Simulation summary

MACE-MPA-0 (machine-learned potential) gives Ni3Sb (P63/mmc) a volume of the unit cell of 103.5 Å³ and a number of atoms in the cell of 8.
MACE-MPA-0 (machine-learned potential) predicts that CdIn$_2$Se$_4$ (I$\bar{4}$2m, No. 121) has a volume of the unit cell of 428.1 Å³, a number of formula units Z of 2 and a volume per atom of 30.58 Å³.
hybrid DFT (HSE06) gives Mn6Zn7 (R-3m) (remark: not the ground state) a volume of the unit cell (hexagonal axes, 39 atoms) of 619.1 Å³.
GFN1-xTB (tight binding) gives WMoS2Se2 (P-6m2) a volume of the unit cell of 109.2 Å³ and a number of formula units Z of 1.